Simulation summary

At the r2SCAN+rVV10 level, Tm3CeK3S8 (R-3m) shows an electron DOS effective mass of 32 m_e, a conduction band effective density of states N_c at room temperature of 4.6e+21 cm^-3, a gap to the next-higher conduction band of 0.18 eV, an effective mass of holes of 1.3 m_e, a density of states effective mass of holes of 2.9 m_e and a valence-band effective DOS at room temperature of 1.3e+20 cm^-3.

According to DFT (r2SCAN), VEuO4 (I41/a) has an electron DOS effective mass of 13 m_e, a conduction band effective density of states N_c at room temperature of 1.1e+21 cm^-3, an E(next same-spin CB) − E(lowest CB) of 0.00 eV, an absolute energy difference between the majority- and minority-spin conduction band edges of 2.78 eV, an effective mass of holes of 4.0 m_e and a density of states effective mass of holes of 4.9 m_e.

According to DFT (r2SCAN), Sr5Ag2F12 (C2/m) has an electron DOS effective mass of 0.70 m_e, a conduction band effective density of states N_c at room temperature of 1.5e+19 cm^-3, a gap to the next-higher conduction band of 2.23 eV, an effective mass of holes of 22 m_e, a density of states effective mass of holes of 14 m_e and a valence-band effective DOS at room temperature of 1.4e+21 cm^-3.

At the DFT (r2SCAN) level, CrAl3Mg2S8 (R-3m) shows an electron DOS effective mass of 2.5 m_e, a conduction band effective density of states N_c at room temperature of 9.7e+19 cm^-3, an E(next same-spin CB) − E(lowest CB) of 0.33 eV, an effective mass of holes of 1.6 m_e, a density of states effective mass of holes of 4.5 m_e and a valence-band effective DOS at room temperature of 2.4e+20 cm^-3.

According to r2SCAN+rVV10, GeAs2Se4 (R-3m) has an electron DOS effective mass of 0.50 m_e, a conduction band effective density of states N_c at room temperature of 8.9e+18 cm^-3, a gap to the next-higher conduction band of 0.23 eV, an effective mass of holes of 0.33 m_e, a density of states effective mass of holes of 1.7 m_e and a valence-band effective DOS at room temperature of 5.7e+19 cm^-3.

According to DFT (r2SCAN), VNpRbO6 (C2) has an electron DOS effective mass of 4.9 m_e, a conduction band effective density of states N_c at room temperature of 2.7e+20 cm^-3, an E(next same-spin CB) − E(lowest CB) of 0.22 eV, an absolute energy difference between the majority- and minority-spin conduction band edges of 0.41 eV, a density of states effective mass of holes of 27 m_e and a valence-band effective DOS at room temperature of 3.5e+21 cm^-3.

According to r2SCAN+U, TiPaFe2O6 (P1) has an electron DOS effective mass of 17 m_e, a conduction band effective density of states N_c at room temperature of 1.8e+21 cm^-3, an E(next same-spin CB) − E(lowest CB) of 0.27 eV, an absolute energy difference between the majority- and minority-spin conduction band edges of 0.09 eV, an effective mass of holes of 11 m_e and a density of states effective mass of holes of 6.8 m_e.

According to DFT (r2SCAN), K2Si4O9 (P63/m) has an electron DOS effective mass of 0.47 m_e, a conduction band effective density of states N_c at room temperature of 8e+18 cm^-3, a gap to the next-higher conduction band of 1.75 eV, an effective mass of holes of 2.7 m_e, a density of states effective mass of holes of 5.6 m_e and a valence-band effective DOS at room temperature of 3.4e+20 cm^-3.

According to DFT (r2SCAN), HfIn3Na3S8 (R-3m) has an electron DOS effective mass of 1.1 m_e, a conduction band effective density of states N_c at room temperature of 2.7e+19 cm^-3, a gap to the next-higher conduction band of 0.00 eV, an effective mass of holes of 1.1 m_e, a density of states effective mass of holes of 6.9 m_e and a valence-band effective DOS at room temperature of 4.6e+20 cm^-3.

At the DFT (r2SCAN) level, CeNa8Si6O18 (R-3m) shows an electron DOS effective mass of 32 m_e, a conduction band effective density of states N_c at room temperature of 4.5e+21 cm^-3, a gap to the next-higher conduction band of 0.26 eV, an effective mass of holes of 7.5 m_e, a density of states effective mass of holes of 13 m_e and a valence-band effective DOS at room temperature of 1.2e+21 cm^-3.

According to r2SCAN+rVV10, PaIBr2 (Imm2) has an electron DOS effective mass of 2.5 m_e, a conduction band effective density of states N_c at room temperature of 1e+20 cm^-3, an E(next same-spin CB) − E(lowest CB) of 0.00 eV, an effective mass of holes of 41 m_e, a density of states effective mass of holes of 15 m_e and a valence-band effective DOS at room temperature of 1.5e+21 cm^-3.

At the r2SCAN+rVV10 level, CaSn2Te3 (Immm) shows an electron DOS effective mass of 0.79 m_e, a conduction band effective density of states N_c at room temperature of 1.8e+19 cm^-3, a gap to the next-higher conduction band of 0.14 eV, an effective mass of holes of 0.14 m_e, a density of states effective mass of holes of 0.27 m_e and a valence-band effective DOS at room temperature of 3.5e+18 cm^-3.

According to DFT (r2SCAN), ternary skutterudite Rh2Ge3S3 (R-3) has an electron DOS effective mass of 4.3 m_e, a conduction band effective density of states N_c at room temperature of 2.2e+20 cm^-3, a gap to the next-higher conduction band of 0.03 eV, an effective mass of holes of 0.31 m_e, a density of states effective mass of holes of 0.29 m_e and a valence-band effective DOS at room temperature of 3.9e+18 cm^-3.

According to DFT (r2SCAN), Ag2SnGeS4 (Ama2) has an electron DOS effective mass of 1.4 m_e, a conduction band effective density of states N_c at room temperature of 4.2e+19 cm^-3, a gap to the next-higher conduction band of 0.23 eV, an effective mass of holes of 0.93 m_e, a density of states effective mass of holes of 2.2 m_e and a valence-band effective DOS at room temperature of 8.1e+19 cm^-3.

According to r2SCAN+rVV10, IrH7F12 (C2/m) has an electron DOS effective mass of 26 m_e, a conduction band effective density of states N_c at room temperature of 3.3e+21 cm^-3, an E(next same-spin CB) − E(lowest CB) of 0.24 eV, a density of states effective mass of holes of 23 m_e, a valence-band effective DOS at room temperature of 2.8e+21 cm^-3 and a valence-band separation E_v1 − E_v2 within the VBM spin channel of 0.52 eV.

According to DFT (r2SCAN), AgRbO (I4/mmm) has an electron DOS effective mass of 0.88 m_e, a conduction band effective density of states N_c at room temperature of 2.1e+19 cm^-3, a gap to the next-higher conduction band of 0.69 eV, an effective mass of holes of 4.8 m_e, a density of states effective mass of holes of 12 m_e and a valence-band effective DOS at room temperature of 1e+21 cm^-3.

At the DFT (r2SCAN) level, LiTbW2O8 (P2/c) shows an electron DOS effective mass of 5.7 m_e, a conduction band effective density of states N_c at room temperature of 3.4e+20 cm^-3, a gap to the next-higher conduction band of 0.00 eV, an effective mass of holes of 3.6 m_e, a density of states effective mass of holes of 4.2 m_e and a valence-band effective DOS at room temperature of 2.2e+20 cm^-3.

At the DFT (r2SCAN) level, ZnSrTeO5 (C2/c) shows an electron DOS effective mass of 0.37 m_e, a conduction band effective density of states N_c at room temperature of 5.6e+18 cm^-3, a gap to the next-higher conduction band of 2.59 eV, an effective mass of holes of 2.8 m_e, a density of states effective mass of holes of 5.8 m_e and a valence-band effective DOS at room temperature of 3.5e+20 cm^-3.

According to r2SCAN+rVV10, HgNaPS4 (I-4) has an electron DOS effective mass of 0.48 m_e, a conduction band effective density of states N_c at room temperature of 8.3e+18 cm^-3, a gap to the next-higher conduction band of 1.36 eV, an effective mass of holes of 2.4 m_e, a density of states effective mass of holes of 4.9 m_e and a valence-band effective DOS at room temperature of 2.7e+20 cm^-3.

According to r2SCAN+rVV10, NpLa2Rb3Te6 (C2/m) has an electron DOS effective mass of 1.0 m_e, a conduction band effective density of states N_c at room temperature of 2.5e+19 cm^-3, an E(next same-spin CB) − E(lowest CB) of 0.09 eV, an absolute energy difference between the majority- and minority-spin conduction band edges of 0.13 eV, an effective mass of holes of 1.6 m_e and a density of states effective mass of holes of 0.92 m_e.

According to r2SCAN+rVV10, Ag2BeBr4 (I-42m) has an electron DOS effective mass of 0.31 m_e, a conduction band effective density of states N_c at room temperature of 4.4e+18 cm^-3, a gap to the next-higher conduction band of 2.56 eV, an effective mass of holes of 1.8 m_e, a density of states effective mass of holes of 2.7 m_e and a valence-band effective DOS at room temperature of 1.1e+20 cm^-3.

At the r2SCAN+rVV10 level, MnMg5Sb4 (P3m1) shows an electron DOS effective mass of 0.83 m_e, a conduction band effective density of states N_c at room temperature of 1.9e+19 cm^-3, an E(next same-spin CB) − E(lowest CB) of 0.13 eV, an effective mass of holes of 0.51 m_e, a density of states effective mass of holes of 1.0 m_e and a valence-band effective DOS at room temperature of 2.7e+19 cm^-3.

At the r2SCAN+rVV10 level, Ac2NdCs3Te6 (C2/m) shows an electron DOS effective mass of 1.2 m_e, a conduction band effective density of states N_c at room temperature of 3.3e+19 cm^-3, a gap to the next-higher conduction band of 0.25 eV, an effective mass of holes of 0.83 m_e, a density of states effective mass of holes of 1.4 m_e and a valence-band effective DOS at room temperature of 4.3e+19 cm^-3.

At the r2SCAN+U level, V3O3(PO4) (R3m) shows an electron DOS effective mass of 8.9 m_e, a conduction band effective density of states N_c at room temperature of 6.7e+20 cm^-3, an E(next same-spin CB) − E(lowest CB) of 0.00 eV, an absolute energy difference between the majority- and minority-spin conduction band edges of 1.29 eV, an effective mass of holes of 4.5 m_e and a density of states effective mass of holes of 4.6 m_e.